Computed values

- monoclinic CoNiIr2 intermetallic (space group C2/m, No. 12): r2SCAN meta-GGA site moments (Co) 2.12 μB, site moments (Ni) 0.85 μB, site moments (Ir) 0.47 μB
- orthorhombic ordered Mg0.5Zn0.5Te (space group Pmn2_1, No. 31): r2SCAN and r2SCAN+rVV10 (remark: signs depend on the cell's orientation) Pockels coefficient (r13) 2.95 pm/V, Pockels coefficient (r51) 2.76 pm/V, Pockels coefficient (r23) -2.59 pm/V, Pockels coefficient (r42) -2.52 pm/V, Pockels coefficient (r33) 0.10 pm/V
- FeNiSi (space group Pnma): r2SCAN meta-GGA nearest neighbours (Ni–Si) 2.25 Å, nearest neighbours (Fe–Si) 2.40 Å
- tellurantimony (Sb2Te3), (01-111) surface, Te (out of SbTe) termination above Sb (out of SbTe) and Te: r2SCAN+rVV10 outer atoms move out from slab middle (Te) -0.07 Å
- orthorhombic CrGeOS (space group Imm2, No. 44): r2SCAN+rVV10 mean Bader basin volume (Cr) 10.4 Å³, mean Bader basin volume (Ge) 20.5 Å³, mean Bader basin volume (O) 13.9 Å³, mean Bader basin volume (S) 22.6 Å³
- orthorhombic Sc5PtAu2 intermetallic (space group Pbam, No. 55): r2SCAN meta-GGA states at the Fermi level 0.76 per eV per atom
- monoclinic cobalt aluminum silicide (CoAlSi) (space group P2_1/m, No. 11): r2SCAN meta-GGA volume 13.4 Å³ per atom
- rhombohedral Na5Al2 intermetallic (space group R-3m, No. 166): DFT (PBEsol) lowest optical phonon at the zone centre (negative if imaginary) 50.82 cm⁻¹, resistivity from phonons at 300 K (in the basal plane) 45.23 μΩ cm, resistivity from phonons at 300 K (along c) 34.47 μΩ cm, electron-phonon coupling constant λ 0.490, electrons' mean free path at 300 K 5.704 nm
- YB2C3 (space group Cmmm): r2SCAN meta-GGA energy of formation -0.39 eV per atom
- monoclinic La3AsO3(10-2) (space group C2/m, No. 12), LaO3 termination above La: r2SCAN meta-GGA tensile surface stress averaged over directions 1.6 N/m
- hexagonal BiSeBr (space group P6_3mc, No. 186), two-dimensional structure, 4 ML: r2SCAN+D3(BJ) cleavage energy 0.27 J/m²
- orthorhombic YZr2Ga intermetallic (space group Cmcm, No. 63): r2SCAN meta-GGA resistivity times mean free path along worst axis 25.4 ×10⁻¹⁶ Ω m²
- CuSc3O6 (space group R-3): r2SCAN meta-GGA volume 11.3 Å³ per atom
- trigonal BaGe4O9 (space group P321, No. 150), free holes: r2SCAN + SOC Seebeck coefficient at 600 K (doping 1e+18 per cm³) 813 μV/K, Seebeck coefficient at 600 K (doping 1e+19 per cm³) 615 μV/K, Seebeck coefficient at 600 K (doping 1e+20 per cm³) 416 μV/K, Seebeck coefficient at 600 K (doping 1e+21 per cm³) 214 μV/K
- rhombohedral yttrium copper scandium oxide (YCu2ScO4) (space group R-3m, No. 166): r2SCAN meta-GGA volume 14.0 Å³ per atom
- monoclinic aluminum selenide (Al2Se5) (space group C2/m, No. 12): HSE06 hybrid DFT calculated least direct gap 2.32 eV, calculated band gap with spin-orbit coupling 2.03 eV